Slack's formula on r2SCAN+U's elastic constants predicts that Ni5O8 [R-3m] has a lattice thermal conductivity at 300 K from the Slack model of 9.8 W/mK.